Calculated properties

formula  symmetry  system  theory  remark  result
Ba8SrSb6  R-3  -  r²SCAN+rVV10 shifted to the HSE06 gap  -  refractive index n (λ → ∞) 2.95; electronic part of the relative permittivity (ε_el) 8.72; RI at 589 nm 3.26; zero-frequency electronic birefringence Δn(0) 0.116; birefringence Δn at 589 nm 0.029; lowest photon energy with direct absorption coefficient α_dir ≥ 1 μm⁻¹ 1.23 eV
Fe3TiO6  P1  -  r²SCAN+U  -  volume dependence of the magnetic moment, ∂ln m/∂ln V 0.10; bulk modulus (K) 200 GPa
LaRhTeO6  P-31c  -  r²SCAN+rVV10  -  mean atomic volume 13.6 A^3/atom
CsSmSiS4  P212121  Cs on Sm's site, in the growth that favours it most  r²SCAN+rVV10 with HSE06 band edges  -  defect formation enthalpy with the Fermi energy at midgap 1.17 eV
La2RhIn8  P4/mmm  -  r²SCAN  -  average on-site IFC (La) 121 N/m; average on-site IFC (Rh) 117 N/m; average on-site IFC (In) 70 N/m
L12 Pt3Sn  Pm-3m  (111) surface, ending in Pt3Sn over Pt3Sn  r²SCAN  -  isotropic surface stress f (tensile positive) 4.6 N/m
Cu3Al  Pm-3n  -  r²SCAN  -  Cu 3d orbital occupancy per atom 9.7; occupied Cu 3d band centre relative to E_F -3.25 eV; Al 3p orbital occupancy per atom 2.7; occupied Al 3p band centre relative to E_F -3.79 eV
Y6NiS4  Cmcm  -  r²SCAN  -  product of resistivity and electron mean free path along the least favourable axis 47.0 ×10⁻¹⁶ Ω m²; degree of spin polarization of the current 2 %
SrLaZr2O6  I-42m  -  GGA-PBEsol  -  calculated E_gap 0.00 eV
K5PS  P4/mmm  -  SOGGA  -  lowest optical-branch frequency at the BZ center (negative for an imaginary mode) 49.10 cm^-1
VPd4Pt4  I4/mmm  -  r²SCAN  -  volume-normalised absorption cross-section of a small spherical particle in water over 400–700 nm 9.5 μm²/μm³; volume-normalised absorption cross-section of a small spherical particle in water over 700–1350 nm 2.0 μm²/μm³
ordered ZnGe0.5Si0.5P2  I-4  -  r²SCAN  -  hole polaron coupling constant α 0.17; Fröhlich α for electrons 0.19
Y6InBiO2  Fm-3m  -  sX-LDA  -  density of electronic states g(E) within roughly 0.2 eV on either side of the Fermi level 0.838 states/eV per atom
Hf4MnIn  C2/c  -  r²SCAN  -  net magnetization 0.00 μB/atom
ScNi4As2  P42/mnm  -  r²SCAN  -  product of resistivity and electron mean free path along the least favourable axis 24.3 ×10⁻¹⁶ Ω m²
MoZnGa2  I4/mmm  -  r²SCAN  -  absorptive part of the interband relative permittivity at 3 eV 21; absorptive part of the interband relative permittivity at 5 eV 25
CuCo5Se8  F-43m  -  r²SCAN  -  electronic density of states at the Fermi level N(E_F) 0.26 per eV per atom
Na3Sc2PuSe6  C2/m  -  r²SCAN  -  b-axis hole effective mass 2.2 mₑ; m_h* along a 6.0 mₑ; m_h* (⊥ ab plane) 48 mₑ
Ba4Sb2O  I4mm  -  r²SCAN  signs depend on the cell's orientation  second harmonic generation (SHG) coefficient d33 39.9 pm/V; second harmonic generation (SHG) coefficient d31 -16.5 pm/V
Pt7ZnBi2P2  I4/mmm  -  r²SCAN  -  PDOS(E_F) of platinum 5d orbitals per eV per atom of Pt 0.37; PDOS(E_F) of zinc 3d orbitals per eV per atom of Zn 0.022; PDOS(E_F) of bismuth 6s orbitals per eV per atom of Bi 0.050; PDOS(E_F) of bismuth 6p orbitals per eV per atom of Bi 0.49; PDOS(E_F) of phosphorus 3p orbitals per eV per atom of P 0.54
Ir4Si5  P21/m  -  r²SCAN  -  spin polarization P of the electric current (P < 0 for minority spin) 0.00 %; minimum plasma energy ħω_p over all directions 2.10 eV; maximum directional plasma frequency ω_p,max 5.06 eV; resistivity–mean free path product 29.1 10⁻¹⁶ Ω m²; resistivity–mean free path product along the most favorable axis 14.6 10⁻¹⁶ Ω m²; highest ρλ among the transport axes 74.9 10⁻¹⁶ Ω m²
interstitial nickel at an abrupt SiO2/Si(001) interface  -  1.69×10¹⁴/cm²  HSE  an idealized interface; this method failed its lab check  impurity energy at the interface relative to the Si interior -0.08 eV; upward shift of the SiO2 band edges relative to silicon caused by the dopant -0.01 eV
La3Co2Ga3  Cmcm  spin polarisation off  r²SCAN  -  E_form -0.36 eV per atom
non-crystalline Sn33.33O66.67  -  interstitial Mg atom, site average  r²SCAN  the same calculation in HSE06 failed its lab check; a learned potential made the glass; only 3 of 6 sites gave a value  (0/2+) CTL above the VBM 1.70 eV